DFT results

Within r2SCAN+DMFT at 600 K with a fixed double counting, BaCuTiTe3 in No. 63 (double counting: fixed, bands: r2scan, kelvin: 600) is found to have a proportion of states on the magnetic ions at the poorer edge of the DMFT band gap, defined as 0 if the gap is absent or set by a broad band of 0.00 %.
Within DFT-PBEsol, CsTmCdTe3 in No. 63 is found to have an enthalpy of formation of -1.1 eV atom⁻¹.
Y3GaSi in No. 65 was studied in DFT-r2SCAN, where its interband ε2 at 0.5 eV equals 47, its interband ε2 at 0.75 eV equals 37, its interband ε2 at 1 eV equals 32, its interband ε2 at 1.25 eV equals 30, its interband ε2 at 1.5 eV equals 26 and its interband ε2 at 2 eV equals 15.
Within r2SCAN+rVV10, Pm-3m TiTc(100) on P-4m2 AlInAs2(100) [zincblende (110)] (remark: this method failed a lab check: work of separation) is found to have a work of separation W_sep of 3.24 J m⁻².
Within r2SCAN+U, a (103)-oriented surface of Mg2NiO3 in No. 71 (Mg2NiO3-terminated, with Mg2NiO3 beneath) is found to have a bulk CBM minus lowest unoccupied surface-state energy of 0.72 eV and a direction-averaged surface stress (tensile positive) of 3.5 N/m.
NaCuCrTe3 in No. 11 was studied in r2SCAN+rVV10, where its Na-site Vzz equals 0.23 ×10²¹ V/m², its EFG asymmetry parameter η at the Na site equals 0.27, its Na quadrupolar coupling constant CQ (absolute value) equals 0.585 MHz, its highest NQR transition frequency for Na equals 0.296 MHz, its Cu-site Vzz equals -2.08 ×10²¹ V/m² and its EFG asymmetry parameter η at the Cu site equals 0.98.
TaCo5Ga4 in No. 123 was studied in DFT-r2SCAN, where its shortest Co–Ga bond length equals 2.47 Å and its shortest Ta–Co bond length equals 2.64 Å.
LiAsF6·H2O in No. 74 was studied in GW (G0W0@r2SCAN), where its calculated minimum direct band gap equals 10.48 eV, its quasiparticle weight at the valence band maximum equals 0.84, its renormalisation factor Z at the conduction-band minimum equals 0.88, its calculated SOC-corrected band gap equals 10.49 eV and its calculated min. direct gap (incl. SOC) equals 10.49 eV.